DFT results

- Tl2CrF6 (thallium chromium fluoride) (P-3m1): CHGNet 0.3.0 (machine-learned potential) unit cell volume (Z = 1) 148.3 Å³
- LaVAl2 intermetallic (R-3m): r²SCAN cell volume (hexagonal axes, 36 atoms) 757.1 Å³
- CdSnS2 (cadmium tin sulfide) (P-4m2): rev-vdW-DF2 volume of the unit cell 121.2 Å³, number of atoms in the cell 4, volume per atom 30.30 Å³
- KPt2ScO6 (potassium platinum scandium oxide) (P-31m): r²SCAN unit-cell volume 163.1 Å³, number of formula units Z 1, volume per atom 16.31 Å³
- Pt3Au intermetallic (P4/mmm): BEEF-vdW volume of the unit cell (Z = 1) 66.27 Å³, volume per atom 16.57 Å³
- LaSe3 (lanthanum selenide) (Cmcm): r2SCAN+rVV10 conventional cell volume 406.9 Å³, number of formula units Z 4
- RhPtGe (rhodium platinum germanide) (F-43m): PET-OMat-S (machine-learned potential) cell volume V 195.6 Å³, number of atoms in the cell 12
- tetragonal BiOCl (P4/nmm): MACE-MPA-0+D3(BJ) (machine-learned potential) conventional cell volume (6 atoms) 111.5 Å³